DFT results

- SrBa3Si8O8N8 (P1, triclinic): r2SCAN (remark: signs depend on the cell's orientation) electronic contribution to the electro-optic coefficient r53 -0.27 pm/V, electronic contribution to the electro-optic coefficient r31 -0.29 pm/V, electronic contribution to the electro-optic coefficient r61 -0.03 pm/V, electronic contribution to the electro-optic coefficient r21 -0.26 pm/V, electronic contribution to the electro-optic coefficient r51 -0.01 pm/V, electronic contribution to the electro-optic coefficient r62 -0.25 pm/V
- GaGeAsSe (P3m1, trigonal): r²SCAN and r²SCAN+rVV10 (remark: signs depend on the cell's orientation) electronic contribution to the electro-optic coefficient r33 -1.67 pm/V, electronic contribution to the electro-optic coefficient r51 -1.21 pm/V, electronic contribution to the electro-optic coefficient r13 -0.91 pm/V, electronic contribution to the electro-optic coefficient r22 -0.69 pm/V
- GaZn2AgS4 (I-42m, tetragonal): r2SCAN (remark: signs depend on the cell's orientation) electronic contribution to the electro-optic coefficient r41 1.47 pm/V, electronic contribution to the electro-optic coefficient r63 1.45 pm/V
- BiTeI (P3m1): r²SCAN and r²SCAN+rVV10 (remark: signs depend on the cell's orientation) electronic contribution to the electro-optic coefficient r51 2.35 pm/V, electronic contribution to the electro-optic coefficient r33 -0.28 pm/V, electronic contribution to the electro-optic coefficient r22 1.41 pm/V, electronic contribution to the electro-optic coefficient r13 1.43 pm/V
- TiRb2F6 (P6_3mc, hexagonal): r2SCAN (remark: signs depend on the cell's orientation) electronic contribution to the electro-optic coefficient r13 -0.05 pm/V, electronic contribution to the electro-optic coefficient r33 0.02 pm/V, electronic contribution to the electro-optic coefficient r51 -0.05 pm/V
- chalcopyrite MgSiN2 (I-42d): r2SCAN (remark: signs depend on the cell's orientation) electronic contribution to the electro-optic coefficient r63 -0.13 pm/V, electronic contribution to the electro-optic coefficient r41 -0.12 pm/V
- Ta3Sb(PO4)6 (R3): r2SCAN (remark: signs depend on the cell's orientation) electronic contribution to the electro-optic coefficient r33 -0.70 pm/V, electronic contribution to the electro-optic coefficient r41 0.00 pm/V, electronic contribution to the electro-optic coefficient r51 0.36 pm/V, electronic contribution to the electro-optic coefficient r22 0.61 pm/V, electronic contribution to the electro-optic coefficient r13 0.35 pm/V, electronic contribution to the electro-optic coefficient r11 0.18 pm/V
- GaLaSe2 (Pm, monoclinic): r²SCAN and r²SCAN+rVV10 (remark: signs depend on the cell's orientation) electronic contribution to the electro-optic coefficient r11 1.12 pm/V, electronic contribution to the electro-optic coefficient r33 1.51 pm/V, electronic contribution to the electro-optic coefficient r62 0.55 pm/V, electronic contribution to the electro-optic coefficient r21 0.45 pm/V, electronic contribution to the electro-optic coefficient r13 -0.51 pm/V, electronic contribution to the electro-optic coefficient r23 -0.68 pm/V